Computed values

Q: What does r²SCAN give for ScNi4Si (space group Cmmm)?
A: The unit-cell volume (Z = 2) is 150.0 Å³.

Task: estimate the DFT-LDA result for MgTe2 (magnesium ditelluride) (space group R-3m).
Answer: cell volume V (hexagonal axes) 290.8 Å³, number of formula units Z 3 and volume per atom 32.31 Å³

Q: What does r²SCAN give for Ta2Si (ditantalum silicide) (space group I4/mcm)?
A: The unit cell volume (Z = 4) is 192.1 Å³.

Task: estimate the r²SCAN+rVV10 result for Cs3Li2YBr9 (space group P-3m1).
Answer: unit-cell volume (Z = 1) 481.5 Å³ and volume per atom 32.10 Å³

Q: What does GGA-PBE give for MgCdZnO3 (space group P3m1)?
A: The unit cell volume (Z = 1) is 66.44 Å³.

Q: What does r²SCAN+U give for Rb2Cu3FeF12 (space group C2/m)?
A: The unit cell volume (Z = 2) is 534.6 Å³.

Q: What does r²SCAN give for Hg3SnSe2F6 (space group C2/m)?
A: The unit cell volume (Z = 2) is 459.4 Å³ and the volume per atom is 19.14 Å³.

Task: estimate the r²SCAN+rVV10 result for PrInS2 (space group R-3m).
Answer: unit cell volume (hexagonal axes) 332.0 Å³, number of formula units Z 3 and volume per atom 27.67 Å³

Q: What does SevenNet-0 (machine-learned potential) give for CdZnSiO4 (space group Imma)?
A: The unit cell volume (Z = 4) is 319.5 Å³.

Task: estimate the rVV10 result for rhombohedral arsenic(III) telluride.
Answer: volume of the unit cell (hexagonal axes) 442.8 Å³ and number of formula units Z 3

Q: What does PET-MAD-S 1.6 (machine-learned potential) give for titania-II?
A: The volume of the conventional unit cell is 122.7 Å³ and the number of atoms in the cell is 12.

Task: estimate the MACE-MPA-0 (machine-learned potential) result for Fe3Rh4In (space group Pmmm).
Answer: cell volume V 117.0 Å³ and number of formula units Z 1

Task: estimate the GGA-PBE result for IrNiGe2 (space group Pmn21).
Answer: volume of the conventional unit cell 119.8 Å³ and number of formula units Z 2

Task: estimate the r²SCAN result for SrNiIn2 (space group Cmcm).
Answer: conventional cell volume 396.8 Å³ and number of formula units Z 4

Task: estimate the GGA-PBE result for WCo7 (space group Pmm2).
Answer: unit-cell volume 91.34 Å³ and number of atoms in the cell 8

Task: estimate the PET-OMat-S (machine-learned potential) result for Gd2MoO2 (space group I4/mmm).
Answer: volume of the conventional unit cell (10 atoms) 219.0 Å³

Task: estimate the r²SCAN result for LaNi2Bi2 (space group P4/nmm).
Answer: cell volume 220.5 Å³, number of atoms in the cell 10 and volume per atom 22.05 Å³

Q: What does vdW-DF3-opt1 give for Sr2Au3AlGe4 (space group P-4m2)?
A: The unit-cell volume is 210.1 Å³ and the number of formula units Z is 1.

Task: estimate the SevenNet-l3i5 (machine-learned potential) result for Na2Ga2SeTe3 (space group Fmm2).
Answer: volume of the conventional unit cell 903.1 Å³, number of formula units Z 4 and volume per atom 28.22 Å³

Task: estimate the r²SCAN+U+rVV10 result for FeC4O4Br2 (space group C2).
Answer: conventional cell volume 801.7 Å³ and number of atoms in the cell 44

Task: estimate the PET-OMAD-S (machine-learned potential) result for beta-tin(IV) nitride.
Answer: cell volume V 232.3 Å³, number of formula units Z 2 and volume per atom 16.59 Å³

Q: What does HSE06+D3(BJ) give for Hf3S5Se (space group Cm)?
A: The volume of the conventional unit cell (Z = 2) is 390.4 Å³.

Q: What does GGA-PBEsol give for Rb2HfFBr5 (space group I4mm)?
A: The unit-cell volume is 580.1 Å³ and the number of atoms in the cell is 18.

Task: estimate the MACE-MPA-0+D3(BJ) (machine-learned potential) result for Li2H6S3O (space group Cm).
Answer: cell volume 313.4 Å³ and number of formula units Z 2